Calculated properties

1. amorphous HfAl2O5, Ti on Hf's site: HSE06 (remark: this method missed its lab check; a learned potential made the glass) spread (1σ) across sites of the vertical defect level above E_v for charge 0 to -1 0.52 eV, spread (1σ) across sites of the vertical defect level above E_v for charge -1 to 0 0.37 eV, spread (1σ) across sites of the vertical defect level above E_v for charge -2 to -1 0.27 eV
2. amorphous HfSiO₄, N_{O} defect: HSE06 (remark: this method missed its lab check; a learned potential made the glass; often inside a band) spread (1σ) across sites of the vertical defect level above E_v for charge 0 to +1 0.13 eV